Simulation summary

When Ga3Mo4Se10S (P321) is calculated with MPB, on r²SCAN+rVV10 with the gap of HSE06, the min. pitch of two adjacent waveguides operating at 1550 nm is 1003 nm.